AlTe in P6<sub>3</sub>/mmc, No. 194 was studied in HSE06+D3, where its volume of the unit cell (8 atoms) equals 235.8 Å³. Within r2SCAN+rVV10, C<sub>12</sub>H<sub>24</sub>N<sub>10</sub>O<sub>8</sub>Zn in P-1, No. 2 is found to have a volume of the unit cell of 493.9 Å³ and a number of formula units Z of 1. Within HSE06+D3, MgSb<sub>2</sub>I<sub>2</sub> in R3m, No. 160 is found to have a volume of the unit cell (hexagonal axes) of 979.2 Å³, a number of atoms in the cell of 30 and a volume per atom of 32.64 Å³. Within DFT (r2SCAN), LiPd<sub>2</sub>Ga<sub>3</sub> in P-3m1, No. 164 is found to have a volume of the unit cell (Z = 1) of 86.58 Å³. Within r2SCAN-L, Ta<sub>2</sub>TiSi<sub>3</sub>C<sub>6</sub> in P3m1, No. 156 is found to have a volume of the unit cell of 145.3 Å³, a number of formula units Z of 1 and a volume per atom of 12.10 Å³. Cs2BeF4 in Pnma was studied in DFT (r2SCAN), where its volume of the unit cell equals 534.8 Å³, its number of atoms in the cell equals 28 and its volume per atom equals 19.10 Å³. Within DFT (PBEsol), AlB2-type TaB2 in P6/mmm is found to have a volume of the unit cell (Z = 1) of 27.16 Å³. Rb2CaPbSb2 in Ibam was studied in r2SCAN+rVV10, where its volume of the unit cell (Z = 4) equals 961.9 Å³. Y<sub>3</sub>O<sub>3</sub>TeCl in R3m, No. 160 was studied in r2SCAN+rVV10, where its volume of the unit cell (hexagonal axes, 48 atoms) equals 911.0 Å³. LiScAgGa in I-4m2, No. 119 was studied in Hartree-Fock+SOC, where its volume of the unit cell (8 atoms) equals 146.5 Å³. Co<sub>2</sub>NiPd<sub>8</sub> in C2/m, No. 12 was studied in DFT (r2SCAN), where its volume of the unit cell (Z = 2) equals 310.0 Å³. Within r2SCAN+rVV10, monoclinic Sc5NaTe8 in C2/m is found to have a volume of the unit cell (28 atoms) of 863.8 Å³. KTh<sub>2</sub>(AsO<sub>4</sub>)<sub>3</sub> in C2/c, No. 15 was studied in DFT (r2SCAN), where its volume of the unit cell (72 atoms) equals 1049 Å³. Sn<sub>3</sub>Zr<sub>2</sub>SSe<sub>9</sub> in P3m1, No. 156 was studied in r2SCAN+D3(BJ), where its volume of the unit cell (Z = 1) equals 384.3 Å³ and its volume per atom equals 25.62 Å³. Within rVV10, SnPO<sub>3</sub>F in P2<sub>1</sub>/c, No. 14 is found to have a volume of the unit cell (24 atoms) of 359.3 Å³. Within DFT (r2SCAN), HfRuGe in P-62m is found to have a volume of the unit cell (9 atoms) of 145.7 Å³ and a volume per atom of 16.19 Å³. Within DFT (r2SCAN), Co<sub>2</sub>PtAl<sub>4</sub> in R-3m, No. 166 is found to have a volume of the unit cell (hexagonal axes, 21 atoms) of 281.9 Å³. PtIn in P2<sub>1</sub>3, No. 198 was studied in DFT (PBE), where its volume of the unit cell (8 atoms) equals 148.0 Å³. Within DFT (r2SCAN), Ni2CuSn4 in R-3m is found to have a volume of the unit cell (hexagonal axes) of 391.4 Å³, a number of atoms in the cell of 21 and a volume per atom of 18.64 Å³. hydrophilite (CaCl<sub>2</sub>) was studied in BEEF-vdW, where its volume of the unit cell (Z = 2) equals 177.2 Å³. CH3N5 in P212121 was studied in r2SCAN+rVV10, where its volume of the unit cell equals 313.9 Å³ and its number of formula units Z equals 4. Within r2SCAN+U, NaCrVF<sub>6</sub> in R3, No. 146 is found to have a volume of the unit cell (hexagonal axes, Z = 3) of 348.3 Å³. Sc17Ti4Ta4C21 in P-1 was studied in DFT (r2SCAN), where its volume of the unit cell (Z = 1) equals 610.0 Å³ and its volume per atom equals 13.26 Å³. TaVCN in P6<sub>3</sub>mc, No. 186 was studied in MACE-MPA-0 (machine-learned potential), where its volume of the unit cell (Z = 2) equals 80.59 Å³.